Computed values

chalcopyrite CdSiSb2 by DFT-HSE06 => least vertical distance from the electrons' band to the next, near its edge, in HSE06, up to 5 eV 0.04 eV
Ca4In6O13 in Iba2 by DFT-HSE06 => least vertical distance from the electrons' band to the next, near its edge, in HSE06, up to 5 eV 1.63 eV
chalcopyrite CdSiAs2 in I-42d by DFT-HSE06 => least vertical distance from the electrons' band to the next, near its edge, in HSE06, up to 5 eV 0.14 eV